First-principles data

1. CuNa2F4 (space group P21/c): r2SCAN+U shear modulus 28 GPa, Young's modulus 71 GPa
2. SnCuRhMg (space group F-43m): r²SCAN shear modulus 38.5 GPa, Young's modulus 105 GPa, Poisson ratio 0.36, density 8.19 g/cm³, hydrostatic bulk modulus 129 GPa, universal anisotropy index 4.7
3. MgZr3N4 (space group I4/mmm): r²SCAN shear modulus 173 GPa, Young's modulus 419 GPa, Poisson ratio 0.21, density 6.30 g/cm³, hydrostatic bulk modulus 240 GPa, universal anisotropy index 0.04
4. SnCuSc (space group F-43m): r²SCAN shear modulus 61 GPa, Young's modulus 151 GPa
5. AuRu3Sc4 (space group P4/mmm): r²SCAN shear modulus 59.4 GPa, Young's modulus 157 GPa, Poisson ratio 0.32, density 8.35 g/cm³, hydrostatic bulk modulus 144 GPa, universal anisotropy index 0.02
6. MnPd3Cu4 (space group Immm): r²SCAN shear modulus 57.6 GPa, Young's modulus 154 GPa, Poisson ratio 0.34, density 9.87 g/cm³, hydrostatic bulk modulus 161 GPa, universal anisotropy index 1.0
7. RuSc5 (space group C2/m): r²SCAN shear modulus 38.4 GPa, Young's modulus 96.7 GPa, Poisson ratio 0.26, density 4.06 g/cm³, hydrostatic bulk modulus 66.0 GPa, universal anisotropy index 0.32
8. CuInZrSe3 (space group P21/m): r²SCAN shear modulus 20.9 GPa, Young's modulus 52.7 GPa, Poisson ratio 0.26, density 5.72 g/cm³, hydrostatic bulk modulus 34.5 GPa, universal anisotropy index 0.89